Simulation summary

LaScO3(111) [Pnma]/BaTiO3(210) [P4mm], lattice match 3 by r2SCAN+rVV10 => W_sep 2.64 J m-2, shortest film–substrate distance 1.82 Å, interface dipole barrier -0.872 eV
orthorhombic YRuGa (Pnma) by r²SCAN => ε′(633 nm) -1.9, ε″(633 nm) 20
monoclinic CrRhIr3 (Cm) by r²SCAN => magnetic polarization J 0.020 T, electron spin polarisation at εF 3 %
SrCuCrTe3 (Cmcm) by r2SCAN+rVV10 => electric field gradient Vzz at Sr -1.05 ×10²¹ V/m², Sr-site field-gradient asymmetry parameter 0.38, magnitude of e²qQ/h at the Sr site 7.75 MHz, highest pure quadrupole resonance frequency of strontium 1.28 MHz, electric field gradient Vzz at Cu 0.82 ×10²¹ V/m², Cu-site field-gradient asymmetry parameter 0.40
hexagonal BaAl(BO3)F2 (BABF) (P-62c), p-type conduction by HSE06 + SOC (remark: The holes are so heavy that they may hop rather than move in bands, which the calculation assumes) => maximum power factor divided by relaxation time at 300 K 22 ×10¹⁰ W/(m K² s), maximum power factor divided by relaxation time at 600 K 24 ×10¹⁰ W/(m K² s), maximum power factor divided by relaxation time at 900 K 23 ×10¹⁰ W/(m K² s)
orthorhombic Ti2Ni3Pd3 (Pmmm) by r²SCAN => mean interband ε″ (800–2500 nm) 30
trirutile-type nickel tantalate (001) surface, terminated by half a plane of NiO2, with TaO2 beneath by r2SCAN+U => atom-projected moment m of the Ni atoms closest to the surface 1.64 Bohr magnetons
hexagonal MoN2 (molybdenum dinitride) (P-6m2), temperature: 300 K by r²SCAN => intragrain lattice thermal conductivity along a for a grain size of 100 nm 49 W/(m K), grain-interior phonon thermal conductivity parallel to b at 100 nm grain size 49 W/(m K), intragrain lattice thermal conductivity along c for a grain size of 100 nm 43 W/(m K)
AgMg2GaS4 (I-42m), N on S's site by HSE (remark: further charges may be stable) => E(−/0) - E_VBM 0.88 eV, E_CBM - E(−/0) 2.38 eV
Hf5Al3N(10-10) [P63/mcm]/Au(100) [Fm-3m], lattice match 4 by r2SCAN+rVV10 => W_sep 3.60 J m-2, shortest film–substrate distance 2.43 Å, contact potential difference Φ(film) − Φ(substrate) -0.480 eV
orthorhombic AgMnPdO4 (Imma) by r2SCAN+U => electric field gradient Vzz at Ag -0.99 ×10²¹ V/m², Ag-site field-gradient asymmetry parameter 0.86, electric field gradient Vzz at Mn -4.26 ×10²¹ V/m², Mn-site field-gradient asymmetry parameter 0.79, magnitude of e²qQ/h at the Mn site 34.0 MHz, highest pure quadrupole resonance frequency of manganese 9.31 MHz
Rb2WS4 (Pnma), at 300 K by r2SCAN+rVV10 => median free path of the heat carriers 7.4 nm, median group velocity of heat-carrying phonons 1.5 km/s, median τph (heat carriers) 4.4 ps
monoclinic NaTlBaO3 (10-1) surface (C2/c) by r²SCAN => surface ionization potential 4.83 eV
alpha-tantalum hemicarbide, Ta 4f7/2 core level by HSE => binding energy with respect to EF 22.65 eV
rhombohedral ordered SnAs0.5P0.5 (R-3m) by r²SCAN => bare Drude plasma energy 8.54 eV, lowest unscreened intraband plasma energy over electric-field directions 8.45 eV, lowest-energy plasmon 16.24 eV, plasmonic quality factor −ε1/ε2 at 633 nm 0.01, opaque-surface solar absorptance α_sol 27 %, visible light transmittance of a 10 nm film 8 %
monoclinic RhCo2Pt2 (C2/m) by SCAN+rVV10 => magnetization M 1.04 μ_B/atom